Simulation summary

Formula & Space group & Functional & Remark & Magnetic moment [μB per formula unit] \\
\hline
HfTiSeS$_{5}$ & Pm & r²SCAN+rVV10 & - & 0.00 \\
Mg$_{2}$MnPd$_{6}$ & P4$_{2}$/mnm & r2SCAN meta-GGA & the magnetic order is undecided & 4.52 \\
NbRuB & Pmma & r2SCAN meta-GGA & - & 0.00 \\
TaPtSi & Pnma & r2SCAN meta-GGA & - & 0.00 \\